Simulation summary

PET-OMAD-S+D3(BJ) (machine-learned potential) predicts that monoclinic HfLi2RbCsSe4 in P2 has a volume per atom of 27.5 Å3/atom.
r2SCAN with HSE06 band edges predicts that aluminum-site magnesium in orthorhombic AlCa3P3 in Pnma (in the growth that favours it most) (remark: further charges may be stable) has a formation energy with the Fermi level at midgap of 0.19 eV.
r2SCAN+rVV10 with HSE06 band edges gives TiSe (10-10)/Bi2O2Se (112) (remark: this method failed a lab check: a barrier's change between two metals on one substrate) an electron Schottky barrier of -0.424 eV and a hole Schottky barrier of 1.37 eV.
r2SCAN predicts that trigonal Sr6N3ClF2 in P-3m1 has a m_e* (∥ ab) of 0.39 m_0 and an effective electron mass in the c direction of 0.62 m_0.
r2SCAN gives monoclinic AuCuTe2Se2 in P2/c a main component V_zz of the EFG tensor at Se of -34.3 ×10²¹ V/m² and a Se-site field-gradient asymmetry parameter of 0.55.
HSEsol gives a (100)-oriented slab of Ni4Co4Mn (about 11 Å thick (on the ordered crystal's own axes), with Pd for the outermost Ni) a computed energy gap of 0.00 eV.
r2SCAN gives PtGaSi in F-43m a Pt 5d contribution to N(E_F) in states per eV per Pt atom of 0.16, a Ga 4s contribution to N(E_F) in states per eV per Ga atom of 0.056, a Ga 4p contribution to N(E_F) in states per eV per Ga atom of 0.27 and a Si 3p contribution to N(E_F) in states per eV per Si atom of 0.38.
r2SCAN+rVV10 gives cubic SnK8Sb4 in Fd-3m a mean Bader basin volume V_Bader of K of 24.9 Å3, a mean Bader basin volume V_Bader of Sn of 28.1 Å3 and a mean Bader basin volume V_Bader of Sb of 63.6 Å3.
r2SCAN gives orthorhombic AlHo2 in Pnma (remark: metallic, and in good metals electrons carry most of the heat) a K/μ of 1.80, a longitudinal acoustic velocity of 3.66 km s⁻¹, a speed of sound (transverse waves) of 2.07 km s⁻¹, an average sound velocity of 2.30 km s⁻¹, a Debye temperature T_D of 232 K and a minimum phonon thermal conductivity of 0.50 W/(m·K).
r2SCAN+U gives monoclinic NiCuLi2F6 in P21/c an energy above the convex hull of 23 meV atom⁻¹ and a crystal density of 4.14 g/cm^3.
r2SCAN+rVV10 predicts that trigonal RbCsTeSe in P3m1 has a computed smallest valence-to-conduction band separation at the same k-point of 1.34 eV and a computed energy gap including spin-orbit interaction of 0.72 eV.
r2SCAN predicts that orthorhombic RhNi5Zr2 in Pbam has a worst-axis ρ_0λ of 22.3 ×10⁻¹⁶ Ω m² and a current spin polarization of 2 %.